Calculations on BaPb₃Al₂Nb₂O₁₂ (space group I4mm) with r2SCAN yield a cell volume V (40 atoms) of 495.9 Å³.
With r²SCAN+rVV10, we obtain for Ag₂HgGeTe₃S (space group P1) a cell volume V of 229.9 Å³ and a number of atoms in the cell of 8.